Computed values

When TiTaCN (R3m) is calculated with PBEsol, the conventional cell volume (hexagonal axes, Z = 3) is 122.5 Å³ and the volume per atom is 10.21 Å³.
We ran r²SCAN on As1 Bi1 Ca1 O6 Zn1 (P2$_1$/c, no. 14) and found that its conventional cell volume (40 atoms) is 573.6 Å³.
We ran r²SCAN on Ag1 Al4 Ni2 (R-3m, no. 166) and found that its conventional cell volume (hexagonal axes) is 335.2 Å³, its number of atoms in the cell is 21 and its volume per atom is 15.96 Å³.
When Be8 Ga1 Rh1 (R-3m, no. 166) is calculated with r²SCAN, the conventional cell volume (hexagonal axes) is 558.0 Å³ and the number of atoms in the cell is 60.
When Zr2Se3S3 (Pm) is calculated with HSE06+D3, the conventional cell volume is 170.2 Å³, the number of atoms in the cell is 8 and the volume per atom is 21.27 Å³.
When Ge2 La1 O7 Sc1 (P2$_1$/c, no. 14) is calculated with r²SCAN, the conventional cell volume (Z = 4) is 601.5 Å³ and the volume per atom is 13.67 Å³.
When As1 O1 Y1 Zn1 (P4/nmm, no. 129) is calculated with PBEsol, the conventional cell volume (Z = 2) is 134.0 Å³.
When Pd3Cu (P63/mmc) is calculated with WC, the conventional cell volume is 111.8 Å³ and the number of atoms in the cell is 8.